Computed values

Task: estimate the HSE06 hybrid DFT result for C_O-In_Hf in monoclinic hafnium dioxide (P21/c, No. 14).
Answer: M_tot (q = +3) 0 μ_B, M_tot (q = 0) 1 μ_B and M_tot (q = -3) 0 μ_B

Q: What does HSE06 hybrid DFT give for Li on Al's site next to Zn on Al's site in wurtzite AlN (P63mc)?
A: The M_tot (q = -1) is 2 μ_B, the M_tot (q = -2) is 1 μ_B and the M_tot (q = -3) is 0 μ_B.

Q: What does HSE06 hybrid DFT give for Si_Hf-Y_Hf in hafnon (hafnium orthosilicate) (remark: the host may rearrange around Si_Hf–Y_Hf(+1))?
A: The M_tot (q = +1) is 2 μ_B.

Q: What does HSE06 hybrid DFT give for O_N-S_N in c-boron nitride?
A: The M_tot (q = +2) is 0 μ_B and the M_tot (q = 0) is 0 μ_B.

Q: What does HSE06 hybrid DFT give for Ti on In's site next to a vacancy of In in bixbyite In2O3 (Ia-3) (remark: the host may rearrange around Ti_In–v_In(+2))?
A: The M_tot (q = +2) is 2 μ_B.

Q: What does HSE06 hybrid DFT give for the point defect Be_Ga in beta-gallia?
A: The M_tot (q = +1) is 2 μ_B, the M_tot (q = 0) is 1 μ_B and the M_tot (q = -1) is 0 μ_B.

Q: What does HSE06 hybrid DFT give for Y_Ti-Y_Ti in anatase titania (remark: the host may rearrange around Y_Ti–Y_Ti(+2))?
A: The M_tot (q = +2) is 2 μ_B.

Task: estimate the HSE06 hybrid DFT result for Li_Zn-N_O in B4 zinc(II) oxide.
Answer: M_tot (q = -1) 1 μ_B

Task: estimate the HSE06 hybrid DFT result for Ga_Hf-Sr_Hf in HZO (Pc, No. 7) (atomically ordered alloy) (remark: the host may rearrange around Ga_Hf–Sr_Hf(-1)).
Answer: M_tot (q = -1) 0 μ_B

Q: What does HSE06 hybrid DFT give for B on C's site next to interstitial C in C (Fd-3m) (remark: another spin is within 0.1 eV)?
A: The M_tot (q = -1) is 0 μ_B.

Q: What does HSE06 hybrid DFT give for Al_Si-C_N in sinoite (disilicon dinitride oxide)?
A: The M_tot (q = 0) is 0 μ_B, the M_tot (q = -1) is 1 μ_B and the M_tot (q = -2) is 0 μ_B.

Q: What does HSE06 hybrid DFT give for Hf_Y-N_O in cubic yttrium(III) oxide (remark: Hf_Y–N_O(+5) may not be converged)?
A: The M_tot (q = +5) is 1 μ_B.